Computed values

Crystal & Symmetry & Method & Distance to the next valence band [eV] \\
\hline
Na2PtCl2F4 & C2/m & r2SCAN & 0.23 \\
K3NdAc2Te6 & C2/m & r²SCAN+rVV10 & 0.00 \\
3R-CuRhO2 & - & r2SCAN & 0.44 \\
SrZnP14 & Pnma & r2SCAN & 0.00 \\